First-principles data

C20H12N4S4 [P-1, No. 2] | r2SCAN+rVV10 | volume of the conventional unit cell (Z = 2) 924.8 Å³
MgLaCu2P2 [P-3m1] | HSEsol | unit cell volume (Z = 1) 102.5 Å³
TaCoNiGa [F-43m, No. 216] | HSE12s (remark: doubtful: a missing or small moment may come from starting with too little spin, or none) | volume of the conventional unit cell 203.2 Å³ | number of atoms in the cell 16
MgHfPtZn [F-43m, No. 216] | PBEsol | cell volume V 266.2 Å³ | number of atoms in the cell 16 | volume per atom 16.64 Å³